Calculated properties

Ba₃SrGe₂O₈ (space group Amm2, orthorhombic)
functional: BEEF-vdW
unit cell volume: 421.4 Å³
number of formula units Z: 2

K₂Hg(CN)₄ (potassium tetracyanomercurate) (space group Fd3̄m, cubic)
functional: revPBE
unit cell volume (88 atoms): 2355 Å³